Computed values

Ca2Ti3O8 [C2/m] was studied in the RPA on the bulk modulus (on r2SCAN's orbitals), where its bulk modulus by the RPA equals 136 GPa.
dihafnium silicide [I4/mcm] was studied in the RPA on the bulk modulus (on r2SCAN's orbitals), where its bulk modulus by the RPA equals 152 GPa.